Simulation summary

PET-OMAD-S (machine-learned potential) run on CdHgSe₂ (No. 160) finished: volume of the conventional unit cell (hexagonal axes) = 683.4 Å³, number of formula units Z = 6
MACE-MPA-0 (machine-learned potential) run on Sc₄NSe₃ (No. 65) finished: volume of the conventional unit cell (16 atoms) = 290.1 Å³, volume per atom = 18.13 Å³
r²SCAN run on Rb₃V₅O₁₄ (No. 157) finished: volume of the conventional unit cell (22 atoms) = 348.7 Å³, volume per atom = 15.85 Å³
MACE-MPA-0 (machine-learned potential) run on W3Ni (Pm-3m) finished: volume of the conventional unit cell = 58.44 Å³, number of atoms in the cell = 4
SevenNet-l3i5 (machine-learned potential) run on NdPdGa6 (P4/mmm) finished: volume of the conventional unit cell (8 atoms) = 154.7 Å³, volume per atom = 19.34 Å³
PBE run on CoPtPdNi (P4mm) finished: volume of the conventional unit cell (4 atoms) = 53.41 Å³
PBE run on K₆ZnSe₄ (No. 186) finished: volume of the conventional unit cell (Z = 2) = 734.0 Å³, volume per atom = 33.37 Å³
PET-OMAD-S (machine-learned potential) run on Sc₂MoO₆ (No. 121) finished: volume of the conventional unit cell = 215.6 Å³, number of atoms in the cell = 18
PET-OMAD-S (machine-learned potential) run on BaCaS₂ (No. 166) finished: volume of the conventional unit cell (hexagonal axes) = 322.7 Å³, number of atoms in the cell = 12
HSE06 run on CrNi₃S₄ (No. 215) finished: volume of the conventional unit cell = 139.1 Å³, number of atoms in the cell = 8, volume per atom = 17.38 Å³
r²SCAN run on ZrSnGe₂ (No. 63) finished: volume of the conventional unit cell = 667.8 Å³, number of formula units Z = 8
PET-OMat-S (machine-learned potential) run on LaPb3 (Pm-3m) finished: volume of the conventional unit cell = 123.7 Å³, number of formula units Z = 1
r²SCAN run on CrMn6Ga3 (P21/m) finished: volume of the conventional unit cell (Z = 2) = 290.2 Å³
PBEsol run on TiCo₆Al₅ (No. 65) finished: volume of the conventional unit cell (24 atoms) = 275.3 Å³
r²SCAN run on CuO (No. 131) finished: volume of the conventional unit cell = 42.94 Å³, number of formula units Z = 2, volume per atom = 10.73 Å³
r²SCAN run on Sr2ScRuO6 (C2/m) finished: volume of the conventional unit cell = 255.0 Å³, number of formula units Z = 2
BLYP run on zinc-blende ZnS (F-43m) finished: volume of the conventional unit cell (8 atoms) = 170.2 Å³
r2SCANh run on BaGa₂SiS₆ (No. 1) finished: volume of the conventional unit cell = 231.7 Å³, number of formula units Z = 1
r²SCAN run on RbGaH₂ (No. 63) finished: volume of the conventional unit cell (Z = 4) = 320.0 Å³, volume per atom = 20.00 Å³
r²SCAN run on LiGaSnSe₄ (No. 39) finished: volume of the conventional unit cell (28 atoms) = 743.7 Å³
MACE-MPA-0 (machine-learned potential) run on Sc₄Sn₃Ge (No. 25) finished: volume of the conventional unit cell = 181.7 Å³, number of formula units Z = 1
r²SCAN run on RbAu₄Sn₅ (No. 194) finished: volume of the conventional unit cell (Z = 2) = 536.8 Å³, volume per atom = 26.84 Å³
PET-OMAD-S+D3(BJ) (machine-learned potential) run on MgHgZn₂Te₄ (No. 40) finished: volume of the conventional unit cell (32 atoms) = 950.7 Å³
r²SCAN run on La5S8I15 (P1) finished: volume of the conventional unit cell (28 atoms) = 1149 Å³